Simulation summary

compound & symmetry & method & result \\
\hline
La₂Au₆SnSiAl₂ & C2/m, #12 & DFT-PBE & unit cell volume 505.4 Å³; number of atoms in the cell 24; volume per atom 21.06 Å³ \\
β-HgS & F4̄3m, #216 & HSEsol & cell volume V (8 atoms) 201.0 Å³ \\
hexagonal SrCoO₃ & - & r²SCAN+U & volume of the conventional unit cell 119.0 Å³; number of formula units Z 2 \\
MgIr2Pb2 & Pmmn & DFT-PBEsol & conventional cell volume 201.2 Å³; number of formula units Z 2 \\